{"compound": "Ca₂ScNbO₆", "space_group": "P4/mmm, #123", "method": "PBEsol", "conventional cell volume [Å³]": 127.1, "number of atoms in the cell": 10}
{"compound": "Mn₅Ta", "space_group": "P6̄2m, #189", "method": "r2SCAN", "volume of the unit cell [Å³]": 93.08, "number of formula units Z": 1}
{"compound": "Mn₄B₄H", "space_group": "Pmm2, #25", "method": "r2SCAN", "volume of the unit cell [Å³]": 70.02, "number of formula units Z": 1}
{"compound": "BaCoSO", "space_group": "P2₁/m, #11", "method": "PBEsol", "unit-cell volume [Å³]": 143.2, "number of atoms in the cell": 8, "volume per atom [Å³]": 17.90}
{"compound": "Mg₄ZnS₂Te₃", "space_group": "R3m, #160", "method": "PBE", "conventional cell volume (hexagonal axes) [Å³]": 858.6, "number of formula units Z": 3, "volume per atom [Å³]": 28.62}
{"compound": "NaPbMgInSe₄", "space_group": "Imma, #74", "method": "r2SCAN", "unit cell volume (32 atoms) [Å³]": 780.2}
{"compound": "AgLuS₂", "space_group": "I4₁md, #109", "method": "r2SCAN", "volume of the conventional unit cell (Z = 4) [Å³]": 336.5}
{"compound": "CsK₂CoH₆", "space_group": "R3̄, #148", "method": "r2SCAN", "unit cell volume (hexagonal axes, Z = 3) [Å³]": 462.6}
{"compound": "rock-salt SrSe", "method": "mBEEF", "volume of the unit cell (Z = 4) [Å³]": 251.4, "volume per atom [Å³]": 31.42}
{"compound": "NdIrGe", "space_group": "Pnma, #62", "method": "r2SCAN", "volume of the conventional unit cell [Å³]": 240.6, "number of formula units Z": 4}
{"compound": "TiNb", "space_group": "Pmmn, #59", "method": "PET-MAD-S 1.6 (machine-learned potential)", "conventional cell volume [Å³]": 71.19, "number of atoms in the cell": 4}
{"compound": "Zn2Sn2AsP3", "space_group": "C2", "method": "r²SCANh", "unit cell volume (16 atoms) [Å³]": 370.4, "volume per atom [Å³]": 23.15}
{"compound": "Cu₄P₆N₁₂O", "space_group": "I4̄3m, #217", "method": "PBEsol", "volume of the conventional unit cell (46 atoms) [Å³]": 511.5}
{"compound": "Mg₁₄ZrSn", "space_group": "Amm2, #38", "method": "r2SCAN", "volume of the unit cell [Å³]": 715.5, "number of atoms in the cell": 32}
{"compound": "Na2NiCoAs2", "space_group": "P-4m2", "method": "PET-OMat-S (machine-learned potential)", "unit cell volume [Å³]": 108.7, "number of atoms in the cell": 6, "volume per atom [Å³]": 18.11}
{"compound": "Ba₃MgSe₄", "space_group": "Pm3̄m, #221", "method": "r2SCAN", "unit cell volume (Z = 1) [Å³]": 269.2, "volume per atom [Å³]": 33.65}
{"compound": "In₂C₃N₆", "space_group": "R3̄c, #167", "method": "rev-vdW-DF2", "unit cell volume (hexagonal axes, 66 atoms) [Å³]": 955.7}
{"compound": "V2MoCo9", "space_group": "R3m", "method": "PBE", "cell volume (hexagonal axes) [Å³]": 397.4, "number of formula units Z": 3}
{"compound": "Ti₃WO₈", "space_group": "P2, #3", "method": "r2SCAN", "volume of the conventional unit cell (Z = 1) [Å³]": 127.2}
{"compound": "Y₃AlN₄", "space_group": "R3̄m, #166", "method": "PBEsol", "unit-cell volume (hexagonal axes) [Å³]": 307.5, "number of atoms in the cell": 24, "volume per atom [Å³]": 12.81}
{"compound": "Li₂FeF₄", "space_group": "C2, #5", "method": "r²SCAN+U", "volume of the conventional unit cell [Å³]": 1492, "number of atoms in the cell": 140}
{"compound": "Au2GaBS4", "space_group": "I-4", "method": "PET-OMat-S (machine-learned potential)", "volume of the unit cell [Å³]": 302.7, "number of atoms in the cell": 16}
{"compound": "BeGa₂O₄", "space_group": "Fd3̄m, #227", "method": "r2SCAN", "unit-cell volume (Z = 8) [Å³]": 501.8, "volume per atom [Å³]": 8.960}
{"compound": "Ti₃Ru₂Sn₃", "space_group": "P6̄2m, #189", "method": "r2SCAN", "cell volume (Z = 1) [Å³]": 141.9}